Computed values

crystal & space group & case & functional & result \\
\hline
HfTiZnIn & P4mm & - & PBEsol+DMFT & γ 12.676 mJ/(mol K²) \\
SrGaSn3 & C2/m & - & r2SCAN meta-GGA & distance to the convex hull 117 meV per atom; cohesive energy per atom 3.16 eV/atom; DOS(EF) 0.39 per eV per atom; band-structure Sommerfeld coefficient γ_band 4.55 mJ/(mol K²); mass per unit volume 6.11 g/cm3; formation energy with SOC -0.274 eV/atom \\
HfNi4P2 & P42/mnm & (001) surface, 5.3 Å film & PBEsol+DMFT & γ 21.945 mJ/(mol K²) \\
NiCr3(SO4)6 & R3 & - & r²SCAN+U & phonon entropy at 50 K 34 J/(mol K); phonon entropy at 100 K 133 J/(mol K); phonon entropy at 200 K 347 J/(mol K); phonon entropy at 298 K 537 J/(mol K); phonon entropy at 600 K 983 J/(mol K); phonon entropy at 1000 K 1370 J/(mol K) \\